[PBE] GeSi2 (Cm): unit cell volume (Z = 8) = 516.5 Å³, volume per atom = 21.52 Å³
[r2SCAN] CaBiF7 (C2/c): unit cell volume (36 atoms) = 510.8 Å³